- Ge3SbTe6 [P21/m, #11]: r2SCAN+rVV10 mean energy of the filled antimony 5p states measured from the Fermi level -3.55 eV, Te 5s orbital occupancy per atom 1.8, mean energy of the filled tellurium 5s states measured from the Fermi level -11.27 eV, Te 5p orbital occupancy per atom 4.1, mean energy of the filled tellurium 5p states measured from the Fermi level -2.85 eV
- Ru2SbAs3 [Pm, #6]: DFT-r2SCAN electron effective mass m* 0.76 m_0